r2SCAN+rVV10 run on ZrTiTe3 (space group Cmc21) finished: Ti NQCC (absolute value) = 17.8 MHz, highest nuclear quadrupole resonance frequency of titanium = 3.72 MHz
r2SCAN+U run on MgVP2O7 (space group P21/c) finished: principal EFG component Vzz at the Mg site = 2.31 ×10²¹ V/m², η of the EFG at Mg = 0.11, Mg NQCC (absolute value) = 11.1 MHz, highest nuclear quadrupole resonance frequency of magnesium = 3.32 MHz, principal EFG component Vzz at the V site = -1.61 ×10²¹ V/m², η of the EFG at V = 0.89
r²SCAN run on ZrCoIrAl (space group F-43m) finished: real permittivity ε′ at 633 nm = 14, absorptive part ε2 of the complex permittivity for 633 nm light = 13
r²SCAN run on Nb7Pt (space group R-3m) (remark: metallic, and in good metals electrons carry most of the heat) finished: B/G ratio = 2.78, P-wave velocity VP = 5.35 km s⁻¹, shear sound velocity = 2.64 km s⁻¹, Debye sound velocity vD = 2.96 km s⁻¹, Debye characteristic temperature = 340 K, κ_min = 0.88 W m⁻¹ K⁻¹
r2SCAN+rVV10 run on hexagonal Na3P(0001)/orthorhombic Zn2PN3(100) interface finished: W_sep = 0.98 J m-2, shortest film–substrate distance = 2.27 Å, interfacial dipole shift = -1.59 eV
r²SCAN run on Mn6Rh5Al (space group Cmmm) finished: average volume per atom = 13.8 Å^3/atom
r²SCAN run on YMnNiGe2 (space group I-4m2) finished: on-site magnetic moment m_Y = 0.04 Bohr magnetons, on-site magnetic moment m_Mn = 3.53 Bohr magnetons, on-site magnetic moment m_Ni = 0.40 Bohr magnetons, on-site magnetic moment m_Ge = -0.04 Bohr magnetons
r2SCAN+rVV10 run on NpPuO6 (space group P-1) finished: CBM effective mass = 8.70 m0